cubic CsFeO₂
functional: PBE
total spin moment: 0.00 μB/formula unit

GeSbSe2F (space group C2/m)
functional: HSE06+D3
total spin moment: 0.00 μB/formula unit

Ba₂SnAs₂ (space group P2₁/c, monoclinic)
functional: r²SCAN+rVV10
total spin moment: 0.00 μB/formula unit

LaCo₄Zn (space group P-6m2, hexagonal)
functional: PBE
total spin moment: 4.49 μB/formula unit

tetragonal SrRuO₃ (space group I4/mcm, tetragonal)
functional: revTPSS
total spin moment: 1.96 μB/formula unit

La₂CoAlO₆ (space group P4/mmm, tetragonal)
functional: AM05
remark: doubtful: the k-mesh, or the interpolation on it, may be too coarse
total spin moment: 0.24 μB/formula unit

Ag₈Al₇SbO₁₆ (space group P1, triclinic)
functional: r²SCANh
total spin moment: 0.00 μB/formula unit

VMn₂Tl (space group Fm-3m, cubic)
functional: PBE
remark: doubtful; another spin order may be lower
total spin moment: 4.12 μB/formula unit

TiMo₄Ga₂ (space group Pmmm, orthorhombic)
functional: r2SCAN
total spin moment: 0.00 μB/formula unit

Zn₂SiS₄ (space group I-42m, tetragonal)
functional: B3LYP
total spin moment: 0.00 μB/formula unit

Ba₂ErInSe₃S₂ (space group Cmc2₁, orthorhombic)
functional: PBE
remark: 4f moments left out
total spin moment: 0.00 μB/formula unit

Mg₈GaSn₇As₁₆ (space group I-4, tetragonal)
functional: HSEsol
total spin moment: 0.00 μB/formula unit

LiTaPt₂ (space group C2/m, monoclinic)
functional: r2SCAN
total spin moment: 0.00 μB/formula unit

Na₃VO₄ (space group Pmn2₁, orthorhombic)
functional: r2SCAN
total spin moment: 0.00 μB/formula unit

CuSnO3 (space group R-3)
functional: LDA
remark: another spin order may be lower
total spin moment: 1.0 μB/formula unit

BaPoO₃ (space group Pnma, orthorhombic)
functional: r²SCAN+rVV10
total spin moment: 0.00 μB/formula unit

MgSi₂Se₅ (space group I-42d, tetragonal)
functional: r²SCAN+rVV10
total spin moment: 0.00 μB/formula unit

La15Mo8SbO48 (space group Cm)
functional: HSEsol
total spin moment: 0.00 μB/formula unit

Li₄ScPd₃ (space group P4mm, tetragonal)
functional: r2SCAN
total spin moment: 0.00 μB/formula unit

Mn₁₂Si₃Ge (space group Pm-3m, cubic)
functional: AM05
remark: doubtful; another spin order may be lower
total spin moment: 4.17 μB/formula unit

EuBrCl₂ (space group Pm, monoclinic)
functional: r²SCAN+rVV10
total spin moment: 6.0 μB/formula unit

SmCu₂Sn₂ (space group P4/nmm, tetragonal)
functional: PBEsol
remark: other calculations of this phase find no net moment
total spin moment: 5.83 μB/formula unit

CrZnAl2 (space group I4/mmm)
functional: r2SCAN
total spin moment: 0.00 μB/formula unit

TlSbTe₂ (space group R-3m, rhombohedral)
functional: r²SCAN+rVV10
total spin moment: 0.00 μB/formula unit